Simulation summary

r2SCAN+rVV10 gives C13H11Cl2N3O3 [P21] a formation energy per atom of -0.21 eV/atom. r2SCAN meta-GGA gives NiRuAl2 [P4/mmm] a formation energy per atom of -0.78 eV/atom. r2SCAN meta-GGA predicts that Rh3InSnS2 [R-3m] has a formation energy per atom of -0.63 eV/atom. r2SCAN meta-GGA predicts that ZnSbP [P41212] has a formation energy per atom of -0.12 eV/atom. r2SCAN meta-GGA gives TaRu3 [Imm2] a formation energy per atom of -0.17 eV/atom. r2SCAN+rVV10 predicts that Rb2HgPaCl6 [R3] has a formation energy per atom of -2.03 eV/atom. r2SCAN+rVV10 predicts that Hg2GeSe4 [I-42m] has a formation energy per atom of -0.27 eV/atom. r2SCAN+rVV10 gives In2CrTe6 [P-1] a formation energy per atom of -0.26 eV/atom. GGA-PBEsol predicts that BAl6N6Sb [R3m] has a formation energy per atom of -1.04 eV/atom. r2SCAN, corrected for spin-orbit coupling predicts that ZrSnS3 [Pnma] has a formation energy per atom of -1.28 eV/atom. HSE06+D3(BJ) predicts that HfSn3S6Te2 [P3m1] has a formation energy per atom of -0.73 eV/atom. r2SCAN meta-GGA predicts that Ti3Mn4Si4 [Immm] has a formation energy per atom of -0.52 eV/atom.